Calculated properties

SrPdSi₃ in I4mm by DFT-r2SCAN -> relative increase in electrical resistivity with temperature at room temperature 0.38 % per K, ρ(77 K) 2.8 μΩ-cm, 8 nm wire resistivity at room temperature along the best of three axes 32 μΩ-cm, current-weighted average electron MFP ⟨ℓ⟩ at room temperature 7.2 nm, Drude relaxation time at room temperature 8.0 fs, carrier thermal conductivity at room temperature according to the Wiedemann–Franz law 33 W/m·K
Zr₆Ni₁₆Si₇ G-phase by DFT-r2SCAN -> relative increase in electrical resistivity with temperature at room temperature 0.39 % per K, ρ(77 K) 7.5 μΩ-cm, 8 nm wire resistivity at room temperature along the best of three axes 100 μΩ-cm, current-weighted average electron MFP ⟨ℓ⟩ at room temperature 4.1 nm, Drude relaxation time at room temperature 20 fs, carrier thermal conductivity at room temperature according to the Wiedemann–Franz law 10 W/m·K
BaPtGe₃ in I4mm by DFT-r2SCAN -> relative increase in electrical resistivity with temperature at room temperature 0.36 % per K, ρ(77 K) 3.6 μΩ-cm, 8 nm wire resistivity at room temperature along the best of three axes 38 μΩ-cm, current-weighted average electron MFP ⟨ℓ⟩ at room temperature 9.2 nm, Drude relaxation time at room temperature 11 fs, carrier thermal conductivity at room temperature according to the Wiedemann–Franz law 35 W/m·K
Ca₃Ni₆PdB₂ in R-3m by DFT-r2SCAN -> relative increase in electrical resistivity with temperature at room temperature 0.41 % per K, ρ(77 K) 2.3 μΩ-cm, 8 nm wire resistivity at room temperature along the best of three axes 33 μΩ-cm, current-weighted average electron MFP ⟨ℓ⟩ at room temperature 18 nm, Drude relaxation time at room temperature 39 fs, carrier thermal conductivity at room temperature according to the Wiedemann–Franz law 39 W/m·K